Computed values

Task: estimate the DFT-r2SCAN result for hexagonal Laves phase YbOs2.
Answer: inverse volume compressibility 217 GPa

Task: estimate the DFT-r2SCAN result for huntite CaMg3(CO3)4.
Answer: maximum thickness-shear electromechanical coupling coefficient k² 5.1 %, maximum effective transverse piezoelectric stress constant of a clamped thin film 0.67 C/m2 and maximum energy harvesting figure of merit 6.4 GPa

Task: estimate the DFT-r2SCAN result for MoPt9Sn2 [P4/mmm].
Answer: site-averaged Mo spin moment (incl. induced contributions) 1.49 Bohr magnetons

Q: What does r2SCAN+rVV10 give for Ba2Al2S5 [C2/c]?
A: The Ba 5p orbital occupancy per atom is 6.0, the occupied Ba 5p band center relative to the valence band maximum is -11.87 eV, the Al 3p orbital occupancy per atom is 1.7, the S 3p orbital occupancy per atom is 5.1 and the occupied S 3p band center relative to the valence band maximum is -1.72 eV.

Q: What does DFT-r2SCAN give for RaMgBiH [P3m1] (remark: without LO-TO splitting)?
A: The highest Γ-point phonon frequency is 1066 cm-1.

Task: estimate the DFT-r2SCAN result for Ca2Pd6Ge [C2/m] (remark: metallic, and in good metals electrons carry most of the heat).
Answer: B/G 3.13, speed of sound (longitudinal) 4.45 km/s, sound velocity vT (shear mode) 2.11 km/s, mean sound velocity vm 2.37 km/s, Debye temperature (ΘD) 270 K and theoretical minimum κL 0.70 W/m·K

Q: What does r2SCAN+rVV10 give for In3AsSe3 [Pmn2_1] (T = 300 K)?
A: The median MFP of heat-carrying phonons is 22 nm, the median group velocity of heat-carrying phonons is 1.4 km/s and the median relaxation time of heat-carrying phonons is 17 ps.

Q: What does DFT-HSE06 give for Ga4V2O9 [P-3c1]?
A: The calculated minimum direct band gap is 2.49 eV, the crystallographic density Dx is 5.92 g/cm^3 and the E_hull (compound itself excluded from the hull) is 50 meV/atom.

Experiment gives Ge (amorphous) a refractive index of 4 (long-wavelength limit).
Task: estimate the DFT-PBEsol result for ST12 germanium.
Answer: strong optical absorption onset E_onset at 10 μm⁻¹ 0.971 eV, optical reflectivity at a wavelength of 589 nm 66.12 %, index of refraction at 589 nm 5.623, optical extinction coefficient at a wavelength of 589 nm 4.745, index of refraction at 193 nm 0.756 and optical extinction coefficient at a wavelength of 193 nm 2.547

Q: What does r2SCAN, from the optical spectrum give for Cr2Mn3Ga [P4/mmm]?
A: The Drude plasma frequency is 4.12 eV.

Q: What does DFT-r2SCAN give for K5BiO5 [C2/c]?
A: The NN Bi–O separation is 2.08 Å and the NN K–O separation is 2.59 Å.

Task: estimate the DFT-r2SCAN result for Ti4Cr9 [R-3m].
Answer: mean Bader charge on titanium atoms 1.19 e and mean Bader charge on chromium atoms -0.53 e

Q: What does DFT-r2SCAN give for chalcopyrite cadmium silicon arsenide?
A: The elastic modulus c11 is 105 GPa, the elastic modulus c12 is 49.7 GPa, the elastic modulus c13 is 55.1 GPa, the elastic modulus c33 is 88.7 GPa, the elastic modulus c44 is 47.6 GPa and the elastic modulus c66 is 43.5 GPa.

Q: What does DFT-r2SCAN give for monoclinic UFeGe [P21/m]?
A: The Ge 4s orbital occupancy per atom is 1.2, the occupied Ge 4s band centre relative to EF is -8.91 eV, the Ge 4p orbital occupancy per atom is 2.8 and the occupied Ge 4p band centre relative to EF is -2.92 eV.

Q: What does evGW0@r2SCAN give for a 2D sheet of GaAlSe3 [Cmc2_1] (1 monolayer)?
A: The calculated minimum vertical band gap is 3.781 eV.

Q: What does DFT-HSE06 give for Ra3MnO5 [I4/mcm]?
A: The calculated energy band gap is 2.69 eV.

Task: estimate the HSE06+D3 result for Y2TeS2 [Immm].
Answer: mean atomic volume 28.8 Å^3/atom

Q: What does DFT-r2SCAN give for SrCa2Ag2Ge2 [R-3m]?
A: The mean Bader charge on strontium atoms is 1.43 e, the mean Bader charge on calcium atoms is 1.31 e, the mean Bader charge on silver atoms is -0.64 e and the mean Bader charge on germanium atoms is -1.38 e.

Q: What does DFT-r2SCAN give for InGaAl2P2SbAs [Cm] (-1% biaxial strain in the (010) plane)?
A: The strain energy is 2.337 meV/atom and the mean biaxial stress (tension positive) is -1.503 GPa.

Q: What does DFT-r2SCAN give for Sc4Si3 [C2/c] (remark: the magnetic order is undecided)?
A: The largest local moment is 0.21 Bohr magnetons, the magnetization is 0.09 T, the abs((N_↑ − N_↓)/(N_↑ + N_↓)) at EF is 32 % and the energy of the lowest non-ferromagnetic order relative to the ferromagnetic state is 0.0 meV per magnetic atom.

Task: estimate the r2SCAN+rVV10 result for BaSbI [Cmcm].
Answer: Ba 5p orbital occupancy per atom 6.0, occupied Ba 5p band centre relative to EF -13.75 eV, Sb 5s orbital occupancy per atom 1.8, occupied Sb 5s band centre relative to EF -8.70 eV, Sb 5p orbital occupancy per atom 3.8 and occupied Sb 5p band centre relative to EF -1.99 eV

When ZnTe (F-43m) is measured, the electron mass is 0.12 m_e (average weighted mass). When ZnTe (cubic, F-43m) is measured, the electron mass is 0.122 m_e.
Q: What does r2SCAN+rVV10 give for zinc telluride [P-3m1]?
A: The electron effective mass in the ab plane is 0.12 mₑ and the effective mass of electrons along the crystallographic c axis is 3.4 mₑ.

Q: What does r2SCAN+rVV10 with HSE06 band edges give for a film of hexagonal C (0001) on rhombohedral RbLaO2 (0001) (remark: this method failed a lab check: a barrier's change between two metals on one substrate)?
A: The Schottky barrier height for electrons is 4.01 eV and the Schottky barrier height for holes is 0.733 eV.

Q: What does HSE06+D3 give for tungsten(VI) oxytetrachloride [I4] (remark: D3 may have made this false)?
A: The calculated minimum direct band gap is 3.08 eV.

Task: estimate the r2SCAN with HSE06 band edges result for La on Ba's site in BaLa2In2O7 [P42/mnm].
Answer: ε(0/+) − Ev 4.07 eV and Ec − ε(0/+) 0.01 eV

Task: estimate the GFN1-xTB (tight binding) result for ordered InAs0.5P0.5 [Pmn2_1].
Answer: energy relative to the Cm ordering 1.330 meV/atom

Q: What does r2SCAN+rVV10 give for trigonal Ge2Sb2Te5 (0001) grown on rhombohedral KPrS2 (0001)?
A: The W_sep is 0.23 J/m2, the smallest cross-interface atomic separation is 3.65 Å and the potential step due to the interface dipole is 1.53 eV.

Task: estimate the DFT-r2SCAN result for the 6H-SiC (0001)/HfGe interface.
Answer: interfacial energy per unit area (γ_int) 1.94 J/m2

Q: What does DFT-r2SCAN give for CaAgZn2 [Cmcm]?
A: The bare Drude plasma energy is 5.36 eV, the minimum principal-axis bare plasma energy ħω_p,min is 4.35 eV, the lowest plasmon energy ħω_pl is 10.80 eV, the quasi-static Q_LSPR (−ε1/ε2) at 633 nm is 0.84, the solar energy absorption of an opaque layer is 25 % and the visible transmittance T_vis at a film thickness of 10 nm is 30 %.

Q: What does r2SCAN+rVV10 give for Ba2OS [Pmn21] (at 300 K)?
A: The lattice thermal conductivity along the a axis is 2.5 W/m·K, the phonon thermal conductivity along b is 1.8 W/m·K and the κph ∥ c is 1.9 W/m·K.

Q: What does r2SCAN+U give for Ag2CuFeF7 [C2/c] (remark: without LO-TO splitting)?
A: The highest Γ-point phonon frequency is 569 cm-1.

Task: estimate the HSE06+D3 result for a 2D sheet of AgNCO [P2_1/m] (1 monolayer).
Answer: energy of cleavage 0.48 J/m2